| Crystal | Space group | Method | Remark | Total magnetic moment [μB per formula unit] |
|---|---|---|---|---|
| N₈Y₅Zr₃ | R3̄m, #166 | LDA | - | 0.00 |
| CdO₄Pd₃ | Pm3̄n, #223 | PBE | - | 0.00 |
| CoNi5 | P-6m2 | AM05+SOC | - | 4.90 |
| S₄Te₂VW₂ | P3m1, #156 | r2SCAN+D3(BJ) | another spin order may be lower | 0.99 |
| FeRuSi₂ | Fm3̄m, #225 | r2SCAN | - | 0.00 |
| Mo₂O₄Sr | P2₁/m, #11 | r2SCAN | - | 0.00 |
| Co₃LaPu₄ | I4/mcm, #140 | BEEF-vdW | doubtful; another spin order may be lower | 21.17 |
| KAs8 | P-3m1 | r2SCAN | - | 0.00 |
| BaGd₂Se₃ | C2/m, #12 | HISS | - | 0.00 |
| Co₉MnSi₂Tm₅Zr | P6₃mc, #186 | r2SCAN | 4f moments left out | 7.03 |
| Zn2Mo3O8 | P63mc | r2SCAN+U | - | 0.00 |
| AcLi₂O₆V₂ | Pmma, #51 | r2SCAN | - | 0.00 |
| GaIr₂LaSn | P4/nmm, #129 | r2SCAN | - | 0.00 |
| CoCrGe | P6₃/mmc, #194 | PBEsol | other calculations of this phase find no net moment | 2.18 |
| Mn2NiZn3 | P4/mmm | LAK | another spin order may be lower | 7.42 |
| Cu₄HfW | F4̄3m, #216 | LDA | - | 0.00 |
| MnNbP₂ | P3̄m1, #164 | vdW-DF-cx | another spin order may be lower | 1.86 |
| MoO₆ScSr₃ | R3̄c, #167 | r2SCAN | - | 0.00 |
| Cu2ZrF8 | I422 | EV93 | another spin order may be lower | 2.00 |
| TiAl (titanium aluminide) | Pmma, #51 | r2SCAN | - | 0.00 |
| BLuNi₂ | P6₂22, #180 | PBE | - | 0.00 |
| alpha′-NaO₅V₂ | - | r2SCAN+U | - | 0.00 |
| Ti2Fe2Ir2SnAl | P-4m2 | HISS | another spin order may be lower | 1.00 |
| As₃Ge₃Rb | Pnma, #62 | r2SCAN+rVV10 | - | 0.00 |
| Al₃O₆Rh | Cm, #8 | r2SCAN+rVV10 | - | 0.00 |
| La₅Si₄ | P4₁2₁2, #92 | r2SCAN | - | 2.00 |
| Mn₆Mo₂W | Fmmm, #69 | r2SCAN | doubtful; another spin order may be lower | 14.77 |
| C₇Mo₄Ti₃ | R3̄m, #166 | r2SCAN | - | 0.00 |
| Ba₇O₂₄SrTi₈ | I4mm, #107 | HSE06 | - | 0.00 |
| SiN (silicon mononitride) | P3̄m1, #164 | HSE06 | - | 0.00 |
| KNa11Rh6F36 | R3 | r2SCAN | the magnetic order is undecided | 0.00 |
| Na2CaO2 | Pnma | r2SCAN | - | 0.00 |